DFT results

Compound & Space group & Functional & Result \\
\hline
tetragonal YRuRhB₂ & I-4m2 & r2SCAN & bare intraband plasma frequency ħω_p 2.62 eV; lowest bare plasma energy over all polarisations 1.87 eV; lowest plasmon energy 14.34 eV; solar absorptance of an opaque sample 51 %; luminous transmittance T_lum for a 10 nm thin film 33 %; spectral width of the indefinite-permittivity range 0.00 eV \\
Mg2RuRhAs2 & Ibam & r2SCAN & bare intraband plasma frequency ħω_p 2.75 eV; lowest bare plasma energy over all polarisations 2.64 eV; lowest plasmon energy 18.61 eV; solar absorptance of an opaque sample 54 %; luminous transmittance T_lum for a 10 nm thin film 36 %; spectral width of the indefinite-permittivity range 0.00 eV \\
rhombohedral Mg₄TiNb₃N₈ & R-3m & r2SCAN & bare intraband plasma frequency ħω_p 4.54 eV; lowest bare plasma energy over all polarisations 2.67 eV; lowest plasmon energy 1.68 eV; transparency window width above the plasmon energy 0.35 eV; solar absorptance of an opaque sample 57 %; luminous transmittance T_lum for a 10 nm thin film 68 % \\
rhombohedral LaFeCo₂ & R-3m & r2SCAN & bare intraband plasma frequency ħω_p 2.53 eV; lowest bare plasma energy over all polarisations 1.41 eV; lowest plasmon energy 8.58 eV; LSPR quality factor −ε′/ε″ (λ = 633 nm) 0.01; solar absorptance of an opaque sample 42 %; luminous transmittance T_lum for a 10 nm thin film 22 % \\
tetragonal CrNiRh₂ & P4/mmm & r2SCAN & bare intraband plasma frequency ħω_p 6.11 eV; lowest bare plasma energy over all polarisations 5.78 eV; lowest plasmon energy 9.24 eV; LSPR quality factor −ε′/ε″ (λ = 633 nm) 0.06; solar absorptance of an opaque sample 30 %; luminous transmittance T_lum for a 10 nm thin film 9 % \\
rhombohedral SrAu₉Sn₂ & R-3m & r2SCAN & bare intraband plasma frequency ħω_p 4.20 eV; lowest bare plasma energy over all polarisations 4.08 eV; lowest plasmon energy 11.03 eV; LSPR quality factor −ε′/ε″ (λ = 633 nm) 0.59; solar absorptance of an opaque sample 34 %; luminous transmittance T_lum for a 10 nm thin film 29 % \\
orthorhombic SrIrGa₄ & Pmma & r2SCAN & bare intraband plasma frequency ħω_p 3.83 eV; lowest bare plasma energy over all polarisations 3.16 eV; lowest plasmon energy 14.04 eV; solar absorptance of an opaque sample 46 %; luminous transmittance T_lum for a 10 nm thin film 16 %; spectral width of the indefinite-permittivity range 0.00 eV \\
cubic Cr₃Pt & Pm-3n & r2SCAN & bare intraband plasma frequency ħω_p 2.16 eV; lowest plasmon energy 10.29 eV; solar absorptance of an opaque sample 43 %; luminous transmittance T_lum for a 10 nm thin film 20 %; average interband dielectric loss factor ε″ over the 800–2500 nm band 46 \\
hexagonal Hf₅In₃P & P6₃/mcm & r2SCAN & bare intraband plasma frequency ħω_p 2.92 eV; lowest bare plasma energy over all polarisations 2.14 eV; lowest plasmon energy 14.52 eV; solar absorptance of an opaque sample 47 %; luminous transmittance T_lum for a 10 nm thin film 25 %; spectral width of the indefinite-permittivity range 0.00 eV \\
orthorhombic La₄Pt₃Ag & Pmm2 & r2SCAN & bare intraband plasma frequency ħω_p 4.56 eV; lowest bare plasma energy over all polarisations 3.71 eV; lowest plasmon energy 11.55 eV; solar absorptance of an opaque sample 45 %; luminous transmittance T_lum for a 10 nm thin film 38 %; spectral width of the indefinite-permittivity range 0.00 eV \\
tetragonal BaMgZnSn₂ & I-4m2 & r2SCAN & bare intraband plasma frequency ħω_p 2.27 eV; lowest bare plasma energy over all polarisations 2.00 eV; lowest plasmon energy 11.45 eV; solar absorptance of an opaque sample 49 %; luminous transmittance T_lum for a 10 nm thin film 17 %; spectral width of the indefinite-permittivity range 0.00 eV \\
trigonal Ca₃Y₂Mg₄ & P-3m1 & r2SCAN & bare intraband plasma frequency ħω_p 3.00 eV; lowest bare plasma energy over all polarisations 2.91 eV; lowest plasmon energy 10.23 eV; LSPR quality factor −ε′/ε″ (λ = 633 nm) 0.49; solar absorptance of an opaque sample 37 %; luminous transmittance T_lum for a 10 nm thin film 42 % \\
monoclinic Sr₄Ir₂Zn₃ & C2/m & r2SCAN & bare intraband plasma frequency ħω_p 2.73 eV; lowest bare plasma energy over all polarisations 2.21 eV; lowest plasmon energy 8.16 eV; LSPR quality factor −ε′/ε″ (λ = 633 nm) 0.23; solar absorptance of an opaque sample 46 %; luminous transmittance T_lum for a 10 nm thin film 42 % \\
orthorhombic YAlSi & Cmcm & r2SCAN & bare intraband plasma frequency ħω_p 4.31 eV; lowest bare plasma energy over all polarisations 3.13 eV; lowest plasmon energy 15.39 eV; solar absorptance of an opaque sample 45 %; luminous transmittance T_lum for a 10 nm thin film 21 %; spectral width of the indefinite-permittivity range 0.00 eV \\
monoclinic Zr₂ZnGa & P2₁/m & r2SCAN & bare intraband plasma frequency ħω_p 3.92 eV; lowest bare plasma energy over all polarisations 3.08 eV; lowest plasmon energy 16.01 eV; solar absorptance of an opaque sample 49 %; luminous transmittance T_lum for a 10 nm thin film 35 %; spectral width of the indefinite-permittivity range 0.00 eV \\
orthorhombic BaMg₃ & Cmcm & r2SCAN & bare intraband plasma frequency ħω_p 3.32 eV; lowest bare plasma energy over all polarisations 3.05 eV; lowest plasmon energy 9.04 eV; LSPR quality factor −ε′/ε″ (λ = 633 nm) 0.82; solar absorptance of an opaque sample 30 %; luminous transmittance T_lum for a 10 nm thin film 28 % \\
monoclinic Sc₃Au₂Zn₄ & C2/m & r2SCAN & bare intraband plasma frequency ħω_p 4.41 eV; lowest bare plasma energy over all polarisations 3.60 eV; lowest plasmon energy 12.41 eV; LSPR quality factor −ε′/ε″ (λ = 633 nm) 0.39; solar absorptance of an opaque sample 40 %; luminous transmittance T_lum for a 10 nm thin film 34 % \\
cubic Ho₂Fe₂O₇ & Fd-3m & r²SCAN+U & bare intraband plasma frequency ħω_p 2.29 eV; lowest plasmon energy 13.19 eV; solar absorptance of an opaque sample 73 %; luminous transmittance T_lum for a 10 nm thin film 76 %; average interband dielectric loss factor ε″ over the 800–2500 nm band 7.6 \\
hexagonal Ag₆AuIn & P-6m2 & r2SCAN & bare intraband plasma frequency ħω_p 6.96 eV; lowest bare plasma energy over all polarisations 6.56 eV; LSPR quality factor −ε′/ε″ (λ = 633 nm) 3.3; solar absorptance of an opaque sample 15 %; luminous transmittance T_lum for a 10 nm thin film 41 %; spectral width of the indefinite-permittivity range 0.00 eV \\
rhombohedral MgScS₂ & R-3m & r2SCAN & bare intraband plasma frequency ħω_p 4.00 eV; lowest bare plasma energy over all polarisations 2.69 eV; lowest plasmon energy 1.93 eV; transparency window width above the plasmon energy 0.00 eV; solar absorptance of an opaque sample 62 %; luminous transmittance T_lum for a 10 nm thin film 88 % \\
SrNi2Ir3 & P6/mmm & r2SCAN & bare intraband plasma frequency ħω_p 4.83 eV; lowest bare plasma energy over all polarisations 4.19 eV; lowest plasmon energy 13.92 eV; LSPR quality factor −ε′/ε″ (λ = 633 nm) 0.28; solar absorptance of an opaque sample 29 %; luminous transmittance T_lum for a 10 nm thin film 14 % \\
tetragonal Ca₂Ni₃CuGa₄ & P-4m2 & r2SCAN & bare intraband plasma frequency ħω_p 4.93 eV; lowest bare plasma energy over all polarisations 3.90 eV; lowest plasmon energy 13.09 eV; LSPR quality factor −ε′/ε″ (λ = 633 nm) 0.57; solar absorptance of an opaque sample 30 %; luminous transmittance T_lum for a 10 nm thin film 31 % \\
orthorhombic Ba₃Au₈ & Immm & r2SCAN & bare intraband plasma frequency ħω_p 3.34 eV; lowest bare plasma energy over all polarisations 2.45 eV; lowest plasmon energy 7.17 eV; LSPR quality factor −ε′/ε″ (λ = 633 nm) 0.37; solar absorptance of an opaque sample 48 %; luminous transmittance T_lum for a 10 nm thin film 44 % \\
cubic CaMgAgIn & F-43m & r2SCAN & bare intraband plasma frequency ħω_p 5.65 eV; lowest plasmon energy 10.87 eV; LSPR quality factor −ε′/ε″ (λ = 633 nm) 0.82; solar absorptance of an opaque sample 29 %; luminous transmittance T_lum for a 10 nm thin film 32 %; average interband dielectric loss factor ε″ over the 800–2500 nm band 36 \\
monoclinic Pd₃CuAu₄ & C2/m & r2SCAN & bare intraband plasma frequency ħω_p 6.22 eV; lowest bare plasma energy over all polarisations 5.87 eV; lowest plasmon energy 22.48 eV; LSPR quality factor −ε′/ε″ (λ = 633 nm) 0.43; solar absorptance of an opaque sample 35 %; luminous transmittance T_lum for a 10 nm thin film 29 % \\
tetragonal Ta₃WRu₂ & P4/mmm & r2SCAN & bare intraband plasma frequency ħω_p 4.07 eV; lowest bare plasma energy over all polarisations 3.15 eV; lowest plasmon energy 15.81 eV; solar absorptance of an opaque sample 41 %; luminous transmittance T_lum for a 10 nm thin film 13 %; spectral width of the indefinite-permittivity range 0.00 eV \\
tetragonal Sr₅AuIn₄ & P4/mmm & r2SCAN & bare intraband plasma frequency ħω_p 4.94 eV; lowest bare plasma energy over all polarisations 4.40 eV; lowest plasmon energy 10.14 eV; LSPR quality factor −ε′/ε″ (λ = 633 nm) 0.85; solar absorptance of an opaque sample 33 %; luminous transmittance T_lum for a 10 nm thin film 43 % \\
orthorhombic LaY₄Te₅ & Immm & r²SCAN+rVV10 & bare intraband plasma frequency ħω_p 5.25 eV; lowest bare plasma energy over all polarisations 5.07 eV; lowest plasmon energy 15.69 eV; LSPR quality factor −ε′/ε″ (λ = 633 nm) 0.56; solar absorptance of an opaque sample 44 %; luminous transmittance T_lum for a 10 nm thin film 75 % \\
tetragonal ordered MnFeNiGa₀.₅Al₀.₅ & P-4m2 & r2SCAN & bare intraband plasma frequency ħω_p 3.52 eV; lowest plasmon energy 16.41 eV; solar absorptance of an opaque sample 43 %; luminous transmittance T_lum for a 10 nm thin film 23 %; spectral width of the indefinite-permittivity range 0.00 eV; average interband dielectric loss factor ε″ over the 800–2500 nm band 37 \\
BaCu2Zn9 & I41/amd & r2SCAN & bare intraband plasma frequency ħω_p 3.83 eV; lowest bare plasma energy over all polarisations 2.99 eV; lowest plasmon energy 11.60 eV; LSPR quality factor −ε′/ε″ (λ = 633 nm) 0.38; solar absorptance of an opaque sample 31 %; luminous transmittance T_lum for a 10 nm thin film 15 % \\
orthorhombic SrAu₅Sn₂ & Immm & r2SCAN & bare intraband plasma frequency ħω_p 5.03 eV; lowest bare plasma energy over all polarisations 4.93 eV; lowest plasmon energy 10.76 eV; LSPR quality factor −ε′/ε″ (λ = 633 nm) 0.40; solar absorptance of an opaque sample 35 %; luminous transmittance T_lum for a 10 nm thin film 25 % \\
tetragonal La₂YMgO & P4/mmm & r²SCAN+rVV10 & bare intraband plasma frequency ħω_p 3.99 eV; lowest plasmon energy 7.88 eV; LSPR quality factor −ε′/ε″ (λ = 633 nm) 0.34; solar absorptance of an opaque sample 40 %; luminous transmittance T_lum for a 10 nm thin film 27 %; spectral width of the indefinite-permittivity range 0.00 eV \\